Computed values

C16H20CuN4O6 (space group P-1) was studied in r2SCAN+rVV10, where its electron density of states mass equals 14 m_e, its effective density of conduction states at 300 K equals 1.3e+21 per cm³, its distance to the next conduction band of its spin equals 1.12 eV, its distance to the conduction bottom of the other spin equals 1.13 eV, its hole density of states mass equals 11 m_e and its effective density of valence states at 300 K equals 8.7e+20 per cm³.
Within r2SCAN+U, Sr2MnO4 (space group P21/c) is found to have an electron density of states mass of 4.4 m_e, an effective density of conduction states at 300 K of 2.3e+20 per cm³, a distance to the next conduction band of its spin of 0.00 eV, a hole mass of 19 m_e, a hole density of states mass of 12 m_e and an effective density of valence states at 300 K of 1.1e+21 per cm³.
Within r2SCAN+rVV10, C4H2KN5O6 (space group P2_1/c) is found to have an electron density of states mass of 8.5 m_e, an effective density of conduction states at 300 K of 6.2e+20 per cm³, a distance to the next conduction band of 0.00 eV, a hole mass of 23 m_e, a hole density of states mass of 15 m_e and an effective density of valence states at 300 K of 1.4e+21 per cm³.
Rb2CuCl4 (space group P4/mmm) was studied in r2SCAN+rVV10, where its electron density of states mass equals 24 m_e, its effective density of conduction states at 300 K equals 3e+21 per cm³, its distance to the next conduction band of its spin equals 2.77 eV, its hole mass equals 12 m_e, its hole density of states mass equals 13 m_e and its effective density of valence states at 300 K equals 1.1e+21 per cm³.